Simulation summary

## N₂H₈AtCl (space group F4̄3m)
r2SCAN results
cell volume (Z = 4): 587.9 Å³
volume per atom: 12.25 Å³

## Li2MnAgP2 (space group P42/mcm)
r2SCAN results
cell volume (12 atoms): 197.6 Å³